* lithium nickel uranium sulfide (LiNiUS<sub>3</sub>) in P2<sub>1</sub>/m, monoclinic: r2SCAN meta-GGA ω<sub>p</sub> 0.53 eV, rms band velocity at the Fermi level 0.91 ×10⁵ m/s, product of electrical resistivity ρ and carrier mean free path λ 171 ×10⁻¹⁶ Ω m², lowest free-carrier plasma energy 0.22 eV, largest principal value of ω<sub>p</sub> 0.78 eV, resistivity–mean free path product along the best axis 86.5 ×10⁻¹⁶ Ω m²